Computed values

## Ta2B(101)/Bi2Te2Se(0001)
r2SCAN+rVV10 results
shortest nearest-neighbour distance across the interface: 2.68 Å

## Ag(NO3)2 [P21/c]
r2SCAN+rVV10 results
energy above the ground-state hull: 0.0 meV per atom
E_coh: 3.62 eV/atom
mass per unit volume: 3.54 g/cm^3

## Nd5ErS8 [I-4]
r2SCAN+rVV10 results
mass per unit volume: 6.20 g/cm^3
energy relative to competing phases: 64 meV per atom
total density of states (TDOS) at EF: 0.64 per eV per atom

## bismuth zirconate [Fd-3m, cubic]
derived from G₀W₀@HSE06 results
G0W0 correction to the HSE06 band gap: 0.48 eV